Computed values

crystal, symmetry, method, remark, result
scheelite-type BiAsO4, -, r2SCAN, -, cell volume (24 atoms) 303.8 Å³
KIn4S5Cl, No. 11, r2SCAN, -, volume of the conventional unit cell 537.0 Å³; number of formula units Z 2
B20 NiSi, -, r2SCAN, -, unit cell volume (8 atoms) 89.00 Å³
Ga2AlBP4, No. 38, r2SCAN+D4, -, volume of the conventional unit cell (Z = 2) 286.4 Å³
CsLiGa2Te2Se2, P21/m, r2SCAN+rVV10, -, unit cell volume 982.7 Å³; number of formula units Z 4
SrSnO2, No. 59, BEEF-vdW, -, volume of the conventional unit cell 180.3 Å³; number of formula units Z 2
TiCrSe2, No. 162, PET-OMat-S (machine-learned potential), doubtful: it relaxed to a cell whose proportions differ from the given one's by over 8%, unit cell volume (12 atoms) 217.6 Å³; volume per atom 18.14 Å³
BeCd4Te5, Imm2, PBEsol, -, unit cell volume 627.3 Å³; number of formula units Z 2
In3Ga3P4Sb2, No. 156, r2SCAN+rVV10, -, unit cell volume 306.4 Å³; number of atoms in the cell 12
Co3Zn2B2, No. 65, MACE-MPA-0 (machine-learned potential), -, unit-cell volume (Z = 2) 139.7 Å³
Ti2SnPtSe8, No. 12, rVV10, -, unit cell volume 565.6 Å³; number of formula units Z 2
La3InTe6, No. 18, r2SCAN+rVV10, -, unit-cell volume (40 atoms) 1334 Å³
fcc Ir, -, LDA, -, unit cell volume 55.07 Å³; number of atoms in the cell 4
KIn6, No. 221, LDA, -, cell volume 306.1 Å³; number of formula units Z 1; volume per atom 43.73 Å³
In2AlGaO6, No. 146, MACE-MPA-0 (machine-learned potential), -, conventional cell volume (hexagonal axes) 335.5 Å³; number of atoms in the cell 30
La6Co2Ir, No. 162, r2SCAN+rVV10, -, volume of the unit cell (Z = 1) 285.8 Å³